formula & symmetry & method & result \\
\hline
PbCd4Te5 & Imm2 & r2SCAN+rVV10 & computed minimum direct energy gap 1.77 eV; computed E_gap with SO coupling 1.41 eV \\
In2PoS2 & I41md & HSE06 & computed minimum direct energy gap 2.08 eV; computed E_gap with SO coupling 1.69 eV; computed minimum direct band gap with spin-orbit coupling 1.71 eV \\
K2NpGeS4 & P2/m & HSE06 & computed minimum direct energy gap 1.74 eV \\
KAlF4 & P4/mmm & HSE06 & computed minimum direct energy gap 9.74 eV; computed E_gap with SO coupling 9.28 eV \\
Pd2RuO6 & P42/mnm & HSE06 & computed minimum direct energy gap 0.61 eV \\
KTlPu2Br8 & P2/m & HSE06 & computed minimum direct energy gap 3.15 eV \\
KTlPtF6 & P-31c & HSE06 & computed minimum direct energy gap 4.32 eV; computed E_gap with SO coupling 4.16 eV; computed minimum direct band gap with spin-orbit coupling 4.28 eV \\
Ag2TeO3 & P21/c & HSE06 & computed minimum direct energy gap 3.42 eV; ρ 6.72 g/cm³; energy above the convex hull of competing phases 41 meV/atom \\
KNa2PS4 & I-42m & HSE06 & computed minimum direct energy gap 3.70 eV; computed E_gap with SO coupling 3.68 eV \\
RbFe3(CO3)4 & C2 & HSE06 & computed minimum direct energy gap 0.91 eV \\
OsI2Cl8 & C2/m & HSE06 & computed minimum direct energy gap 0.54 eV \\
C18H14N4O2 & P-1 & HSE06 & computed minimum direct energy gap 3.51 eV; computed E_gap with SO coupling 3.35 eV \\